Simulation summary

When CaSe(100) (Fm-3m)/Ba2ZnN2(001) (I4/mmm) is calculated with r²SCAN+rVV10 with HSE06 band edges, the valence band offset E_v(film) − E_v(substrate) is -0.174 eV and the conduction band offset E_c(film) − E_c(substrate) is 1.49 eV.
When BaTiO3(010) (Amm2)/ZnS(100) (F-43m) is calculated with r²SCAN+rVV10 with HSE06 band edges, the valence band offset E_v(film) − E_v(substrate) is -1.10 eV and the conduction band offset E_c(film) − E_c(substrate) is -0.99 eV.
When Ba2ZrO4(110) (I4/mmm)/AlGaN2(100) (Pmc2_1) [wurtzite (11-20)] is calculated with r²SCAN+rVV10 with HSE06 band edges, the valence band offset E_v(film) − E_v(substrate) is -0.78 eV and the conduction band offset E_c(film) − E_c(substrate) is -0.55 eV.
When Cu2WS4(001) (I-42m)/NaCl(100) (Fm-3m) is calculated with r²SCAN+rVV10 with HSE06 band edges, the valence band offset E_v(film) − E_v(substrate) is 1.23 eV and the conduction band offset E_c(film) − E_c(substrate) is -3.16 eV.
When F-43m GaAs(110) on P-4m2 Ga2AsP(112) [zincblende (110)], fit 2 is calculated with r²SCAN+rVV10 with dielectric-dependent hybrid r²SCAN band edges (remark: not checked against measurements), the valence band offset E_v(film) − E_v(substrate) is 0.22 eV and the conduction band offset E_c(film) − E_c(substrate) is -0.28 eV.
We ran r²SCAN+rVV10 with HSE06 band edges on Rb2CaH4(001) (I4/mmm)/Sr2Sn(001) (Pnma) and found that its valence band offset E_v(film) − E_v(substrate) is -3.09 eV and its conduction band offset E_c(film) − E_c(substrate) is 0.813 eV.
We ran r²SCAN+rVV10 with HSE06 band edges on CdS(110) (F-43m)/Ca2SnO4(010) (Pbam) and found that its valence band offset E_v(film) − E_v(substrate) is 1.61 eV and its conduction band offset E_c(film) − E_c(substrate) is -0.751 eV.
We ran r²SCAN+rVV10 with HSE06 band edges on Fm-3m KF(100) on Pm-3m LaAlO3(110), fit 2 and found that its valence band offset E_v(film) − E_v(substrate) is -2.30 eV and its conduction band offset E_c(film) − E_c(substrate) is 1.23 eV.
When KO(111) (Cmce)/CuI(10-10) (P6_3mc) is calculated with r²SCAN+rVV10 with HSE06 band edges, the valence band offset E_v(film) − E_v(substrate) is 0.12 eV and the conduction band offset E_c(film) − E_c(substrate) is 1.76 eV.
We ran r²SCAN+rVV10 with HSE06 band edges on YF3(010) (Pnma)/Sb2S3(100) (Pnma) and found that its valence band offset E_v(film) − E_v(substrate) is -4.49 eV and its conduction band offset E_c(film) − E_c(substrate) is 4.04 eV.
We ran r²SCAN+rVV10 with HSE06 band edges on R3m GeTe(11-20) on Aea2 Si2CN4(100) and found that its valence band offset E_v(film) − E_v(substrate) is 2.14 eV and its conduction band offset E_c(film) − E_c(substrate) is -2.92 eV.
When CuInSe2(110) (I-42d)/ZnSnP2(110) (I-42d) is calculated with HSE06 (remark: not checked against measurements), the valence band offset E_v(film) − E_v(substrate) is 0.10 eV and the conduction band offset E_c(film) − E_c(substrate) is -0.88 eV.
We ran r²SCAN+rVV10 with HSE06 band edges on CaF2(111) (Fm-3m)/YSF(0001) (P6_3/mmc) and found that its valence band offset E_v(film) − E_v(substrate) is -2.84 eV and its conduction band offset E_c(film) − E_c(substrate) is 3.12 eV.
When AgAlS2(101) (I-42d)/Ge(110) (Fd-3m) is calculated with r²SCAN+rVV10 with HSE06 band edges, the valence band offset E_v(film) − E_v(substrate) is -1.62 eV and the conduction band offset E_c(film) − E_c(substrate) is 0.90 eV.
When Lu2Ti2O7(110) (Fd-3m)/GaAs(110) (F-43m) is calculated with r²SCAN+rVV10 with HSE06 band edges, the valence band offset E_v(film) − E_v(substrate) is -3.60 eV and the conduction band offset E_c(film) − E_c(substrate) is -0.629 eV.
When P-4m2 AlInP2(100) [zincblende (110)] on P41212 SiO2(100) is calculated with r²SCAN+rVV10 with HSE06 band edges, the valence band offset E_v(film) − E_v(substrate) is 2.83 eV and the conduction band offset E_c(film) − E_c(substrate) is -2.54 eV.